Simulation summary

C4H6ClLiO6 (P-1) by r2SCAN+rVV10 → NN H–C separation 1.08 angstrom, NN C–O separation 1.23 angstrom, NN O–Cl separation 1.43 angstrom, NN Li–O separation 1.91 angstrom
Rb4VSe4 (P42/nmc) by r2SCAN+rVV10 → NN V–Se separation 2.35 angstrom, NN Rb–Se separation 3.47 angstrom
barium neodymium ruthenium oxide (Ba3NdRu2O9) (P63/m) by r2SCAN → NN Ru–O separation 1.92 angstrom, NN Nd–O separation 2.31 angstrom, NN Ba–O separation 2.81 angstrom
zirconium nickel carbide (Zr4NiC3) (P63/mmc) by r2SCAN → NN Zr–C separation 2.28 angstrom, NN Zr–Ni separation 2.70 angstrom